First-principles data

- SrMgV(PO₄)₂ (P1̄): Boltzmann equation in r2SCAN+U share of the lattice thermal conductivity that is tunnelling between modes at 300 K by the Boltzmann equation in r2SCAN+U 15.25 %, mean width of the phonons, as a share of their frequency, at 300 K by the Boltzmann equation in r2SCAN+U 2.56 %